DFT results

DFT-r2SCAN run on NiAs-type ScTe finished: bulk modulus = 67 GPa
DFT-r2SCAN run on Zn3InAlSe6 (R3) finished: powder d = 12.8 pm/V, largest d with pump and harmonic polarised alike = 25.3 pm/V, Miller ratio = 0.089 pm/V
DFT-r2SCAN run on Ta5GaB2 (I4/mcm) finished: bulk modulus = 236 GPa
r²SCAN+rVV10 and r²SCAN run on rock-salt CaTe finished: electron Frohlich coupling = 1.12, electron polaron binding = 31 meV, electron polaron mass = 0.45 m_e, hole Frohlich coupling = 1.20, hole polaron binding = 34 meV, hole polaron mass = 0.70 m_e
r²SCAN+U+rVV10 shifted to the HSE06 gap run on NaV5Br12 (P1) finished: computed onset above band gap = 0.06 eV, onset of direct absorption at 10 per μm = 1.55 eV, direct absorption at 589 nm = 0.00 per μm, efficiency of an ideal solar cell 0.5 μm thick by direct absorption = 16.2 %
r²SCAN+rVV10 run on BaCu₂HfSe₄ (I222) finished: mean Bader charge (Ba) = 1.50 e, mean Bader charge (Cu) = 0.30 e, mean Bader charge (Hf) = 1.99 e, mean Bader charge (Se) = -1.02 e
HSE06 + spin-orbit coupling run on Cu₂HgSiSeS₃ (Cm), mobile holes (h⁺) finished: Seebeck coefficient at 600 K (doping 1e+18 per cm³) = 677 μV/K, Seebeck coefficient at 600 K (doping 1e+19 per cm³) = 480 μV/K, Seebeck coefficient at 600 K (doping 1e+20 per cm³) = 296 μV/K, Seebeck coefficient at 600 K (doping 1e+21 per cm³) = 150 μV/K
PET-OMAD-S (machine-learned potential) run on Al2Ga2NAs3 (Cm) finished: volume = 19.2 Å³/atom